DFT results

When cubic Ba$_{2}$IrPtSe$_{6}$ (Fm-3m) is calculated with PET-MAD-S 1.6 (machine-learned potential), the unit-cell volume is 1039 Å³ and the number of atoms in the cell is 40.
We ran r2SCAN on Bi7 Ga16 Re1 S32 (I4) and found that its conventional cell volume (112 atoms) is 2747 Å³.
When monoclinic MgAgInSe$_{3}$ (Cm) is calculated with r2SCAN, the unit cell volume is 329.4 Å³ and the number of formula units Z is 2.
We ran MACE-MPA-0 (machine-learned potential) on CoAuGe2 (Pmn21) and found that its unit cell volume (Z = 2) is 127.9 Å³.
When rhombohedral Ag$_{7}$BiSe$_{6}$ (R3) is calculated with r2SCAN, the unit cell volume (hexagonal axes, Z = 3) is 997.5 Å³.
When 4H-Ge (P6$_{3}$/mmc) is calculated with LDA, the unit cell volume (8 atoms) is 174.5 Å³.
When A15 Mo$_{3}$Ir is calculated with r2SCAN, the unit cell volume (8 atoms) is 123.0 Å³.
We ran PBEsol on trigonal Sc$_{3}$InY$_{2}$N$_{6}$ (P3m1) and found that its unit cell volume is 149.0 Å³, its number of formula units Z is 1 and its volume per atom is 12.42 Å³.
When Co3NP (Cmcm) is calculated with HSE06, the cell volume V is 185.6 Å³ and the number of formula units Z is 4.
We ran r²SCAN+rVV10 on Ra21Hg14Sb4 (Fmmm) and found that its conventional cell volume is 6446 Å³ and its number of formula units Z is 4.
We ran MACE-MPA-0 (machine-learned potential) on WMoN2 (P3m1) and found that its volume of the unit cell is 47.37 Å³ and its number of formula units Z is 1.
When hexagonal Mg$_{2}$GdAg$_{9}$ (P6$_{3}$/mmc) is calculated with PBE+U, the volume of the conventional unit cell is 488.6 Å³ and the number of atoms in the cell is 24.